formula	space group	theory	result
Ca2ZnP2	P2_1/c	r2SCAN shifted to the HSE06 gap	refractive index at 589 nm at 28° to the c axis 3.31; refractive index n at 32° from [100] (λ = 589 nm) 3.36; RI at 589 nm (along b) 3.41
MoTeSe	P-3m1	r2SCAN+rVV10 shifted to the HSE06 gap	no(589 nm) 5.13; refractive index at 589 nm for light polarized along c 3.86
CuNiI4	C2	r2SCAN+U+rVV10 shifted to the HSE06 gap	refractive index n at 23° from [100] (λ = 589 nm) 2.07; refractive index at 589 nm in a direction 17° from the b axis 2.30; refractive index at 589 nm at 58° to the c axis 2.85
FeInTeO6	P4_2nm	r2SCAN+U shifted to the HSE06 gap	no(589 nm) 2.08; refractive index at 589 nm for light polarized along c 2.17
Cs2VOF4·H2O	C2/c	r2SCAN+U shifted to the HSE06 gap	refractive index n at 40° from [100] (λ = 589 nm) 1.53; refractive index at 589 nm at 43° to the c axis 1.55; RI at 589 nm (along b) 1.66
Li4Tm3ScSe8	R-3m	r2SCAN shifted to the HSE06 gap	no(589 nm) 2.74; refractive index at 589 nm for light polarized along c 2.56
CsF·2H2O	Pmc2_1	r2SCAN+rVV10 shifted to the HSE06 gap	refractive index n along [100] at λ = 589 nm 1.45; RI at 589 nm (along b) 1.44; refractive index at 589 nm for light polarized along c 1.45
C5H5N5O (guanine)	P2_1/c	r2SCAN+rVV10 shifted to the HSE06 gap	refractive index n at 32° from [100] (λ = 589 nm) 1.85; RI at 589 nm (along b) 1.86; refractive index at 589 nm at 12° to the c axis 1.93
Bi2TeO6	P21/c	r2SCAN shifted to the HSE06 gap with spin–orbit coupling	refractive index at 589 nm at 19° to the c axis 2.08; RI at 589 nm (along b) 2.12; refractive index n at 15° from [100] (λ = 589 nm) 2.17
Ba8Bi5F	I-4	r2SCAN shifted to the HSE06 gap with spin–orbit coupling	no(589 nm) 3.14; refractive index at 589 nm for light polarized along c 3.37
CaSeO4 (calcium selenate)	I4_1/amd	r2SCAN shifted to the HSE06 gap	no(589 nm) 1.70; refractive index at 589 nm for light polarized along c 1.78
Cr2Se2ICl	Pmm2	r2SCAN+rVV10 shifted to the HSE06 gap	refractive index n along [100] at λ = 589 nm 3.27; RI at 589 nm (along b) 2.24; refractive index at 589 nm for light polarized along c 3.00
Sr3CaN2I2	Cm	r2SCAN+rVV10 shifted to the HSE06 gap	refractive index at 589 nm for light polarized along c 2.32; RI at 589 nm (along b) 2.32; n(589 nm) for E ⊥ bc 2.39
Li4CrNbO6	C2	r2SCAN+U shifted to the HSE06 gap	index of refraction at 589 nm for light polarized perpendicular to the ab-plane 1.98; RI at 589 nm (along b) 2.08; refractive index n along [100] at λ = 589 nm 2.10
C14H11ErN2O11	P-1	r2SCAN+rVV10 shifted to the HSE06 gap	refractive index at 589 nm at 22° to the c axis 1.57; refractive index n at 22° from [100] (λ = 589 nm) 1.93; refractive index at 589 nm in a direction 30° from the b axis 2.04
Li3Ce2TiSe6	C2/m	r2SCAN shifted to the HSE06 gap	refractive index at 589 nm at 32° to the c axis 2.36; RI at 589 nm (along b) 2.51; refractive index n at 43° from [100] (λ = 589 nm) 2.54
Mg2Ga2Se3S2	P-3m1	r2SCAN+rVV10 shifted to the HSE06 gap	no(589 nm) 2.57; refractive index at 589 nm for light polarized along c 2.65
LiUF4	C2/c	r2SCAN+U shifted to the HSE06 gap	refractive index at 589 nm at 14° to the c axis 1.59; refractive index n at 30° from [100] (λ = 589 nm) 1.64; RI at 589 nm (along b) 1.67
HfAs2O7 (hafnium pyroarsenate)	C2/c	r2SCAN shifted to the HSE06 gap	refractive index n at 7° from [100] (λ = 589 nm) 1.76; RI at 589 nm (along b) 1.77; refractive index at 589 nm approximately along c* 1.79
MgMnIn2Br6	P-1	r2SCAN+U+rVV10 shifted to the HSE06 gap	refractive index at 589 nm in a direction 19° from the b axis 2.21; refractive index n at 14° from [100] (λ = 589 nm) 2.21; refractive index at 589 nm at 51° to the c axis 2.22
C12H8IN3	P-1	r2SCAN+rVV10 shifted to the HSE06 gap	refractive index n at 16° from [100] (λ = 589 nm) 1.71; refractive index at 589 nm in a direction 34° from the b axis 2.25; refractive index at 589 nm at 45° to the c axis 2.29
AgCuZnSiTe4	I-4	r2SCAN+rVV10 shifted to the HSE06 gap	no(589 nm) 3.14; refractive index at 589 nm for light polarized along c 3.75
CaFe4(PO4)4	P-1	r2SCAN+U shifted to the HSE06 gap	refractive index at 589 nm at 30° to the c axis 1.73; refractive index n at 41° from [100] (λ = 589 nm) 1.79; refractive index n at 50° from [100] (λ = 589 nm) 1.80
RbTlGeI4	I4mm	r2SCAN+rVV10 shifted to the HSE06 gap	no(589 nm) 3.09; refractive index at 589 nm for light polarized along c 2.60